Simulation summary

## YRh3Si2 [Imma, #74]
r²SCAN results
one-dimensional r.m.s. amplitude of vibration of yttrium atoms at 0 K: 0.041 Å
one-dimensional r.m.s. amplitude of vibration of rhodium atoms at 0 K: 0.035 Å
one-dimensional r.m.s. amplitude of vibration of silicon atoms at 0 K: 0.046 Å

## Bi4Te3Se3 [R3m, #160]
r2SCAN+rVV10 results
one-dimensional r.m.s. amplitude of vibration of bismuth atoms at 0 K: 0.038 Å
one-dimensional r.m.s. amplitude of vibration of tellurium atoms at 0 K: 0.041 Å
one-dimensional r.m.s. amplitude of vibration of selenium atoms at 0 K: 0.045 Å

## RbCdBr3 [Pnma, #62]
r2SCAN+rVV10 results
one-dimensional r.m.s. amplitude of vibration of rubidium atoms at 0 K: 0.056 Å
one-dimensional r.m.s. amplitude of vibration of cadmium atoms at 0 K: 0.047 Å
one-dimensional r.m.s. amplitude of vibration of bromine atoms at 0 K: 0.052 Å

## Zn2InCr3S8 [R-3m, #166]
r²SCAN results
one-dimensional r.m.s. amplitude of vibration of zinc atoms at 0 K: 0.046 Å
one-dimensional r.m.s. amplitude of vibration of indium atoms at 0 K: 0.039 Å
one-dimensional r.m.s. amplitude of vibration of chromium atoms at 0 K: 0.041 Å
one-dimensional r.m.s. amplitude of vibration of sulfur atoms at 0 K: 0.048 Å

## MgZnS2 [I-42d, #122]
r²SCAN results
one-dimensional r.m.s. amplitude of vibration of magnesium atoms at 0 K: 0.059 Å
one-dimensional r.m.s. amplitude of vibration of zinc atoms at 0 K: 0.048 Å
one-dimensional r.m.s. amplitude of vibration of sulfur atoms at 0 K: 0.052 Å

## GdPt2Si2 [P4/nmm, #129]
r²SCAN results
one-dimensional r.m.s. amplitude of vibration of gadolinium atoms at 0 K: 0.034 Å
one-dimensional r.m.s. amplitude of vibration of platinum atoms at 0 K: 0.032 Å
one-dimensional r.m.s. amplitude of vibration of silicon atoms at 0 K: 0.048 Å

## KCdAu3(CN)6 [P312, #149]
r²SCAN results
one-dimensional r.m.s. amplitude of vibration of potassium atoms at 0 K: 0.069 Å
one-dimensional r.m.s. amplitude of vibration of cadmium atoms at 0 K: 0.045 Å
one-dimensional r.m.s. amplitude of vibration of gold atoms at 0 K: 0.046 Å
one-dimensional r.m.s. amplitude of vibration of carbon atoms at 0 K: 0.072 Å
one-dimensional r.m.s. amplitude of vibration of nitrogen atoms at 0 K: 0.080 Å

## SrYCuS3 [P2_1/m, #11]
r²SCAN results
one-dimensional r.m.s. amplitude of vibration of strontium atoms at 0 K: 0.044 Å
one-dimensional r.m.s. amplitude of vibration of yttrium atoms at 0 K: 0.039 Å
one-dimensional r.m.s. amplitude of vibration of copper atoms at 0 K: 0.052 Å
one-dimensional r.m.s. amplitude of vibration of sulfur atoms at 0 K: 0.051 Å